With r2SCAN+rVV10, we obtain for P21/c MoO2(10-1) on P3121 Te(10-10) a shortest distance across of 2.84 Å and an interface dipole of 1.25 eV.
With r2SCAN+rVV10, we obtain for Fm-3m Pt(111) on P3121 GaAsO4(01-12) a shortest distance across of 2.02 Å.
With r2SCAN+rVV10, we obtain for orthorhombic V3B4(001) on tetragonal NbP(001) a shortest distance across of 2.35 Å.
With r2SCAN+rVV10, we obtain for cubic ScPd3(110) on cubic CdS(110) a shortest distance across of 2.46 Å and an interface dipole of -0.96 eV.
Calculations on B2 TmTl(100) on orthorhombic PdP2O6(210) with r2SCAN+rVV10 yield a shortest distance across of 2.15 Å and an interface dipole of -2.20 eV.
With r2SCAN+rVV10, we obtain for tetragonal Mo2N(001) on tetragonal PrOBr(001) a shortest distance across of 2.82 Å and an interface dipole of 0.40 eV.
Calculations on orthorhombic Pd3S(001) on t-ZrO2(100) with r2SCAN+rVV10 yield a shortest distance across of 2.12 Å.
Calculations on CsCl-type VTc(100) on 3R-CuCrO2(1-102) with r2SCAN+rVV10 yield a shortest distance across of 1.89 Å and an interface dipole of 0.597 eV.
With r2SCAN+rVV10, we obtain for Pm-3m TmAu(110) on Cmcm InBr(010) a shortest distance across of 2.80 Å and an interface dipole of 0.15 eV.
Calculations on tetragonal NiF2(110) on rhombohedral CuRhO2(10-14) with r2SCAN+rVV10 yield a shortest distance across of 1.89 Å.
Calculations on Fm-3m Au(111) on Pbam Bi2Al4O9(010) with r2SCAN+rVV10 yield a shortest distance across of 2.62 Å and an interface dipole of 1.10 eV.
With r2SCAN+rVV10, we obtain for P63/mmc Hf2S(10-10) on Pm-3m TlBr(110) a shortest distance across of 2.65 Å and an interface dipole of 0.467 eV.
With r2SCAN+rVV10, we obtain for cubic YSb(100) on orthorhombic GeSe(100) a shortest distance across of 2.83 Å and an interface dipole of -0.340 eV.
With r2SCAN+rVV10, we obtain for rhombohedral Bi(01-15) on rhombohedral B6P(10-11) a shortest distance across of 2.35 Å and an interface dipole of -1.87 eV.
With r2SCAN+rVV10, we obtain for hexagonal TaS2(0001) on tetragonal NbP(001), coincidence cell 3 a shortest distance across of 2.43 Å.
With r2SCAN+rVV10, we obtain for P63/mmc VP(10-10) on F-43m CdSe(110), fit 2 a shortest distance across of 2.59 Å and an interface dipole of 0.171 eV.
With r2SCAN+rVV10, we obtain for P4/mbm V3B2(110) on Ia-3 Lu2O3(110) a shortest distance across of 1.99 Å and an interface dipole of 3.32 eV.
Calculations on cubic Fe(111) on cubic Si(111) with r2SCAN+rVV10 yield a shortest distance across of 2.25 Å.
Calculations on tetragonal Si3Ge(110) [diamond structure (100)] on rhombohedral LaAlO3(01-12), coincidence cell 3 with r2SCAN+rVV10 yield a shortest distance across of 1.65 Å.
With r2SCAN+rVV10, we obtain for P42/mnm TaO2(100) on P-3m1 ZrSe2(0001) a shortest distance across of 2.86 Å and an interface dipole of -0.784 eV.
Calculations on tetragonal Zr5Te4(110) on orthorhombic perovskite GdGaO3(001) with r2SCAN+rVV10 yield a shortest distance across of 1.97 Å and an interface dipole of 0.36 eV.
With r2SCAN+rVV10, we obtain for Im-3m Nb(110) on Pmc21 AlInN2(100) [wurtzite (11-20)], fit 2 a shortest distance across of 1.93 Å and an interface dipole of 1.22 eV.
Calculations on TaN(10-11) [P-6m2] on orthorhombic PbCl2(001) with r2SCAN+rVV10 yield a shortest distance across of 2.37 Å and an interface dipole of 0.41 eV.
Calculations on 3C-Ag(100) on cubic BaZrO3(100) with r2SCAN+rVV10 yield a shortest distance across of 2.50 Å and an interface dipole of 1.27 eV.
With r2SCAN+rVV10, we obtain for hexagonal TaSi2(10-11) on orthorhombic SrSi6N8(010) a shortest distance across of 1.75 Å and an interface dipole of 0.03 eV.
Calculations on monoclinic MoTe2(001) on orthorhombic K2Se3(100) with r2SCAN+rVV10 yield a shortest distance across of 2.92 Å and an interface dipole of -0.07 eV.
With r2SCAN+rVV10, we obtain for face-centered cubic Pb(100) on trigonal GeO2(10-11) a shortest distance across of 2.28 Å and an interface dipole of -1.48 eV.
Calculations on Fm-3m Ag(111) on R-3m Ca2AsI(0001) with r2SCAN+rVV10 yield a shortest distance across of 2.97 Å and an interface dipole of 0.678 eV.
With r2SCAN+rVV10, we obtain for Im-3m Nb(110) on Pmn21 Cu3AsS4(010) a shortest distance across of 2.42 Å and an interface dipole of -0.53 eV.
With r2SCAN+rVV10, we obtain for rhombohedral PtTe(0001) on cubic RbH(110) a shortest distance across of 3.52 Å and an interface dipole of 1.52 eV.
With r2SCAN+rVV10, we obtain for Pmmn Cu3Al(100) on P3221 SiO2(01-11) a shortest distance across of 1.82 Å and an interface dipole of 0.175 eV.
With r2SCAN+rVV10, we obtain for Fm-3m Pd(100) on P63/m Si3N4(10-10) a shortest distance across of 2.04 Å and an interface dipole of -1.31 eV.